DFT results

Formula  Space group  Method  Result
RuV2O7  Imma  r2SCAN+rVV10  unit cell volume (Z = 4) 580.4 Å³
C1 Ga2 Nb4  Fd-3m, no. 227  DFT (r2SCAN)  unit cell volume 1699 Å³; number of atoms in the cell 112
cubic BP  -  DFT (LDA)  unit cell volume (8 atoms) 90.58 Å³; volume per atom 11.32 Å³
Bi5GeS4  I4/m  revTPSS  unit cell volume 513.6 Å³; number of atoms in the cell 20
Ge1 Hf1 O4  I41/amd, no. 141  PET-OMat-S (machine-learned potential)  unit cell volume 284.1 Å³; number of formula units Z 4
Ca4 Ir2 N4 Pd1 Pt1  Fmmm, no. 69  PET-OMat-S (machine-learned potential)  unit cell volume (48 atoms) 819.4 Å³; volume per atom 17.07 Å³
Hg1 Sc8 Zn1 Zr2  I4/mmm, no. 139  PET-OMAD-S (machine-learned potential)  unit cell volume 529.3 Å³; number of formula units Z 2
Ir1 Nb1 Si1  F-43m, no. 216  hybrid DFT (HSE06)  unit cell volume (12 atoms) 204.9 Å³